Simulation summary

crystal & space group & case & theory & remark & result \\
\hline
hexagonal zinc sulfide (10-10) [4H polytype] grown on magnesium dititanate (001) & - & - & r²SCAN+rVV10 & - & work of separation 0.54 J/m²; shortest distance across 1.95 Å; interface dipole 1.41 eV \\
Mn2Te3O8 & C2/c & - & r²SCAN+U & - & energy above hull 0.0 meV/atom; density 4.99 g/cm³; formation energy with spin-orbit coupling -1.493 eV/atom \\
Sr2HoSbO6 & P21/c & - & r2SCAN & - & elastic constant (C11) 246 GPa; elastic constant (C12) 115 GPa; elastic constant (C13) 91.1 GPa; elastic constant (C22) 246 GPa; elastic constant (C23) 80.0 GPa; elastic constant (C33) 276 GPa \\
MnFeB3 & Cmcm, no. 63 & - & r2SCAN & - & largest atomic moment 2.59 μB; magnetisation 0.00 T; size of the spin polarisation at Fermi level 0.00 %; lead of parallel spins over the best other order -77 meV per magnetic atom \\
SrCrCoPdP3 & Pnma, no. 62 & - & r2SCAN & - & net moment 0.00 μB per atom \\
MnNbVO6 & Cm, no. 8 & at 300 K & r²SCAN+U & - & cubic forces at classical thermal displacements percent of harmonic 15; four phonon percent of heat carrying phonons scattering 11; tunnelling percent of conductivity 22 \\
Cd4SnSiO8 & P2/m & - & LAK & - & volume 12.2 Å³ per atom \\
LaZnAs & P3m1 & - & SevenNet-0 (machine-learned potential) & - & volume 22.8 Å³ per atom \\
Ba2PbSnSe3S & Pm, no. 6 & -1% uniaxial strain along [001] & PBEsol & - & lowest optical phonon at the zone centre (negative if imaginary) 30.86 cm⁻¹ \\
NiPtSn & P2_1/m, no. 11 & - & r2SCAN & - & net moment 0.02 μB per atom \\
InSnF5 & Immm, no. 71 & - & r²SCAN+SOC & - & valence spin splitting 0.00 meV; valence spin splitting coefficient α 0.00 eV Å; conduction spin splitting 0.00 meV; conduction spin splitting coefficient α 0.00 eV Å \\
Ba3SrZn2As2Sb2 & Pm & - & PBEsol & - & calculated band gap 0.28 eV \\
Y3ScO6 & R-3, no. 148 & +2.25% biaxial strain in the (10-10) plane, other dimensions held & TASK & - & calculated band gap 6.08 eV \\
La2TmInO6 & P2_1/c, no. 14 & - & r2SCAN & - & mean electron mass 0.60 electron masses \\
Rb3PCl6 & P2_1/c, no. 14 & - & r²SCAN+rVV10 & - & field gradient Vzz (P) 0.32 ×10²¹ V/m²; field gradient's asymmetry (P) 0.17 \\
ZnNpF6 & Fm-3m, no. 225 & - & r2SCAN & - & energy above hull 45 meV/atom; cohesive energy 4.81 eV/atom; density 4.72 g/cm³; formation energy with spin-orbit coupling -3.426 eV/atom \\
V9W & P2_1/m, no. 11 & - & r2SCAN & - & lattice constant a 7.353 Å; lattice constant b 4.235 Å; lattice constant c 9.025 Å; density 7.896 g/cm³; mean distance to the nearest neighbour 2.556 Å; β of the conventional cell 106.0 ° \\
Ru4GaAl3 & Pmmm, no. 47 & - & r2SCAN & - & permittivity at 633 nm (ε1) -3.6; permittivity at 633 nm (ε2) 3.0 \\
Sc2O2(SeO3) & P2_1/c, no. 14 & - & r2SCAN & - & hole mass (along b) 4.1 m_e; hole mass (along c) 7.5 m_e; hole mass (normal to the bc plane) 11 m_e \\
NbFe4P2 & P4_2/mnm, no. 136 & - & r2SCAN & - & states at the Fermi level per eV per atom of its element (Nb 4d) 0.67; states at the Fermi level per eV per atom of its element (Fe 3d) 0.69; states at the Fermi level per eV per atom of its element (P 3p) 0.096 \\
NaFeS2 & C2/m, no. 12 & - & r²SCAN+rVV10 & - & energy above hull 45 meV/atom; cohesive energy 3.93 eV/atom; density 2.71 g/cm³ \\
C2/m TaAs2(20-1) on P4/nmm LiOH(001) & - & - & r²SCAN+rVV10 with HSE06 band edges & this method failed a lab check: a barrier's change between two metals on one substrate & electron barrier 2.89 eV; hole barrier 3.30 eV \\
PdGeTe3 & C2/m, no. 12 & - & r²SCAN+rVV10 & - & volume 30.2 Å³ per atom \\
vanadium(IV) sulfide & P4_2/mnm, no. 136 & - & PBEsol & - & volume 16.7 Å³ per atom \\
D022-TiNi3 & - & - & PET-OMat-S (machine-learned potential) & - & elastic Debye temperature 466.6 K \\
AgPbSnSbTe4 & Pmmm, no. 47 & - & r2SCAN & - & volume 30.9 Å³ per atom \\
ditantalum silicide & I4/mcm, no. 140 & - & r2SCAN & - & plasma frequency 3.60 eV; rms Fermi velocity 4.08 ×10⁵ m/s; resistivity times mean free path 16.8 ×10⁻¹⁶ Ω m²; lowest plasma frequency 3.32 eV; highest plasma frequency 4.10 eV; resistivity times mean free path along best axis 14.3 ×10⁻¹⁶ Ω m² \\
Ba3NiRuSbO9 & P-3m1 & - & r²SCAN+U & - & energy of formation -2.25 eV per atom \\
NaNpTe2O8 & P-1 & - & r²SCAN shifted to the HSE06 gap & - & refractive index at 589 nm (at 26° from b) 2.05; refractive index at 589 nm (at 37° from c) 2.13; refractive index at 589 nm (at 46° from a) 2.58 \\
Hf6CoRu5 & Immm, no. 71 & 99Ru Mössbauer spectrum & r2SCAN & - & mean isomer shift against Ru metal -0.04 mm/s \\
Ba3Sc2O5F2 & I4/mmm, no. 139 & - & r2SCAN & - & rms displacement along one axis at 0 K (Ba) 0.037 Å; rms displacement along one axis at 0 K (Sc) 0.039 Å; rms displacement along one axis at 0 K (O) 0.061 Å; rms displacement along one axis at 0 K (F) 0.075 Å \\
Ge(SeO4)2 & C2/c, no. 15 & - & Boltzmann equation in r²SCAN+rVV10 & - & share of the lattice thermal conductivity that is tunnelling between modes at 300 K by the Boltzmann equation in r2SCAN 7.78 %; ratio of the best direction's lattice thermal conductivity to the worst's at 300 K by the Boltzmann equation in r2SCAN 8.99; lattice thermal conductivity in its worst direction at 300 K by the Boltzmann equation in r2SCAN 0.78 W/(m K); mean width of the phonons, as a share of their frequency, at 300 K by the Boltzmann equation in r2SCAN 2.27 %; mean lattice thermal conductivity in r2SCAN with dispersion forces at 300 K 3.04 W/(m K) \\